First-principles data

Task: estimate the PBEsol result for Nd2CuZn4Ga3 (P-4m2).
Answer: unit-cell volume 180.4 Å³, number of formula units Z 1 and volume per atom 18.04 Å³

Task: estimate the Stillinger-Weber (force field) result for orthorhombic ZnS (zinc monosulfide) (Imm2, No. 44).
Answer: unit-cell volume (4 atoms) 79.01 Å³ and volume per atom 19.75 Å³

Task: estimate the r²SCAN result for NaMnTiF6 (P312).
Answer: unit-cell volume (9 atoms) 120.9 Å³

Task: estimate the r2SCAN+rVV10 result for cubic Sr₃NTe (Pm3̄m, No. 221).
Answer: unit-cell volume (5 atoms) 138.2 Å³

Task: estimate the N12 result for monoclinic CsK₂In₂I₅ (C2/m, No. 12).
Answer: unit-cell volume 933.3 Å³ and number of formula units Z 2

Q: What does r2SCAN+rVV10 give for rock-salt hafnium(III) nitride?
A: The unit-cell volume is 92.00 Å³ and the number of atoms in the cell is 8.

Q: What does BEEF-vdW give for orthorhombic TiZrNiSi₃ (Amm2, No. 38)?
A: The unit-cell volume is 183.1 Å³ and the number of atoms in the cell is 12.

Q: What does r²SCAN give for Sc3In2N5 (C2/m)?
A: The unit-cell volume is 239.5 Å³ and the number of atoms in the cell is 20.